DFT results

We ran r²SCAN+rVV10 on CuGeP (Cc, monoclinic) and found that its cell volume is 207.0 Å³ and its number of formula units Z is 4. When CGeO₅V (P3₁, trigonal) is calculated with PBE+U, the conventional cell volume is 251.0 Å³ and the number of formula units Z is 3. We ran PBEsol on vacancy-ordered double perovskite Br₆Cs₂Te and found that its unit cell volume is 1285 Å³, its number of formula units Z is 4 and its volume per atom is 35.69 Å³. We ran PBE on La3LuO6 (Pm) and found that its conventional cell volume is 160.1 Å³ and its number of formula units Z is 1. When Ru₄ScZr₃ (Im3̄m, cubic) is calculated with PET-OMAD-S (machine-learned potential), the unit cell volume is 264.9 Å³ and the number of atoms in the cell is 16. We ran MACE-MPA-0+D3(BJ) (machine-learned potential) on AlAsB₃N₃ (Pmm2, orthorhombic) and found that its unit cell volume is 95.42 Å³ and its number of atoms in the cell is 8. When Au2SbTe (Amm2) is calculated with MACE-MPA-0 (machine-learned potential), the unit-cell volume is 203.9 Å³ and the number of formula units Z is 2. When Cu₂O₄P₂Th₃ (R3̄m, rhombohedral) is calculated with r2SCAN, the cell volume (hexagonal axes, 33 atoms) is 534.6 Å³. When PtSe₆TiZr (Cm, monoclinic) is calculated with r²SCAN+rVV10, the volume of the conventional unit cell (Z = 2) is 418.5 Å³ and the volume per atom is 23.25 Å³. We ran PBEsol on Co₂FeNi (I4̄m2, tetragonal) and found that its unit cell volume is 84.50 Å³ and its number of atoms in the cell is 8. When As₄Nb₅Ni₄ (I4/m, tetragonal) is calculated with PBE, the cell volume (26 atoms) is 384.8 Å³. We ran r²SCAN+rVV10 on Ba₂O₆SnTa (P4/mmm, tetragonal) and found that its unit cell volume is 143.3 Å³ and its number of formula units Z is 1.